Formula  Symmetry  Method  Remark  Result
C12H10O2  P21/c  r²SCAN+D4  -  conventional cell volume 473.7 Å³; number of formula units Z 2
CsLiWO4  I-4  PBE  -  unit cell volume (Z = 2) 319.5 Å³
Ni5Fe2Mo  I4/mmm  PBEsol  doubtful  cell volume V (16 atoms) 178.2 Å³
NiIr2Ti3Si3  P-62m  MACE-MPA-0 (machine-learned potential)  -  unit cell volume (9 atoms) 125.9 Å³; volume per atom 13.98 Å³
AlGaLi2O4  Pmn21  r2SCAN  -  conventional cell volume (16 atoms) 164.2 Å³
InSc3N2  P63/mmc  r²SCAN+rVV10  -  unit-cell volume (12 atoms) 180.2 Å³
ZnV2Zr3  P4/mmm  r²SCAN+D3(BJ)-ATM  not the ground state; doubtful  unit cell volume 108.2 Å³; number of formula units Z 1
Th4AcLa  P-3m1  r²SCAN+rVV10  -  unit-cell volume 404.8 Å³; number of atoms in the cell 12
Co4HfMg  F-43m  PBE  -  cell volume V 319.0 Å³; number of formula units Z 4; volume per atom 13.29 Å³
antimony  C2/c  PBE  -  unit cell volume 983.7 Å³; number of atoms in the cell 32
CsYSe2O8  P-3m1  r2SCAN  -  volume of the unit cell (12 atoms) 242.9 Å³; volume per atom 20.24 Å³
indium nitride  -  SevenNet-l3i5 (machine-learned potential)  -  cell volume 64.45 Å³; number of atoms in the cell 4
SrNiAl4Si2  P4/mmm  r2SCAN  -  unit cell volume (Z = 1) 141.2 Å³; volume per atom 17.65 Å³
RhNi5Sc2B4  Cmmm  r²SCAN-L  -  volume of the conventional unit cell (Z = 2) 259.9 Å³
NbHfCN  P4/mmm  PBEsol  -  cell volume (Z = 1) 44.80 Å³; volume per atom 11.20 Å³
SrBaSi2  Amm2  r2SCAN  -  unit cell volume 238.6 Å³; number of formula units Z 2
Ta32BeSr7O88  P1  r2SCAN  -  unit-cell volume 1677 Å³; number of atoms in the cell 128; volume per atom 13.10 Å³
Ge3Sn6C  R3m  LDA  -  unit-cell volume (hexagonal axes, Z = 3) 776.0 Å³
SnAgMgLi  F-43m  r2SCAN  -  conventional cell volume (16 atoms) 307.8 Å³
CoIr2  Immm  r2SCAN  -  unit cell volume (6 atoms) 79.02 Å³
W3SiN6  P-31m  r2SCAN  -  cell volume 659.4 Å³; number of atoms in the cell 60
NbSiAs  P4/nmm  r2SCAN  -  unit cell volume 97.20 Å³; number of atoms in the cell 6
MgNa2SbH  P4/mmm  SCAN  -  unit cell volume (5 atoms) 95.01 Å³
UIrAl  P-62m  r2SCAN  -  cell volume 170.7 Å³; number of atoms in the cell 9